crystal	space group	functional	result
Tl2TeI2Br4	I4/m	r2SCAN+rVV10	average Bader volume of Tl 32.6 Å^3; average Bader volume of Te 20.4 Å^3; average Bader volume of I 43.2 Å^3; average Bader volume of Br 34.9 Å^3
LiZrCoGe	F-43m	hybrid DFT (HSE06)	calculated energy band gap 1.72 eV
Y2CeCs3Se6	C2/m	r2SCAN+rVV10	total magnetic moment per atom 0.08 μ_B/atom
CaLa2BiO6	R3	DFT (r2SCAN)	energy separation to the next valence band of the same spin 1.35 eV
Al2PbO4	P1	DFT (r2SCAN)	shear modulus 36 GPa; elastic modulus (E) 90 GPa
NaTa0.5Nb0.5O3/KTaO3 on CaHfO3(001)	-	a dielectric-dependent hybrid+SOC	barrier height for holes going from NaTa0.5Nb0.5O3 to KTaO3 0.138 eV; calculated band gap Eg of NaTa0.5Nb0.5O3 3.557 eV; calculated band gap Eg of KTaO3 3.776 eV
TaTl6Cl12	R-3	r2SCAN+rVV10	charge-current spin polarization Pj -56 %
Zn3AgBa2Ge4	P-4m2	DFT (r2SCAN)	barium 5p occupation number per atom 6.0; centroid of the occupied Ba 5p PDOS (EF = 0) -13.36 eV; silver 4d occupation number per atom 9.8; centroid of the occupied Ag 4d PDOS (EF = 0) -4.93 eV; zinc 3d occupation number per atom 10; centroid of the occupied Zn 3d PDOS (EF = 0) -7.40 eV
monoclinic Cu2SiS3	Cc	DFT (r2SCAN)	average linear thermal expansion coefficient at 300 K 11.1 ppm/°C; mean CLTE, 300 K to 1000 K 12.2 ppm/°C; coefficient of thermal expansion at 300 K in the full quasiharmonic approximation 11.7 ppm/°C; average Gruneisen parameter at 300 K 1.38; thermal pressure coefficient at 300 K 2.9 MPa/K; ΔVZP/V_static 0.68 % of volume
FeBaN3	C2/m	DFT (r2SCAN)	barium 5p occupation number per atom 6.0; centroid of the occupied Ba 5p PDOS (EF = 0) -13.19 eV; iron 3d occupation number per atom 6.5; centroid of the occupied Fe 3d PDOS (EF = 0) -2.75 eV; nitrogen 2p occupation number per atom 3.7; centroid of the occupied N 2p PDOS (EF = 0) -5.32 eV
Al7ZnSr2	P-4m2	DFT (r2SCAN)	unscreened plasma frequency 4.04 eV; Fermi-surface rms average of vF 7.82 ×10⁵ m/s; electrical resistivity times electron MFP 25.2 ×10⁻¹⁶ Ω m²; minimum plasma frequency 1.85 eV; largest principal plasma frequency 4.77 eV; ρλ product along the best axis 18.5 ×10⁻¹⁶ Ω m²
Sc4LaS6	Cmcm	DFT (r2SCAN)	unscreened plasma frequency 3.03 eV; Fermi-surface rms average of vF 4.40 ×10⁵ m/s; electrical resistivity times electron MFP 24.8 ×10⁻¹⁶ Ω m²; minimum plasma frequency 0.98 eV; largest principal plasma frequency 3.73 eV; ρλ product along the best axis 16.9 ×10⁻¹⁶ Ω m²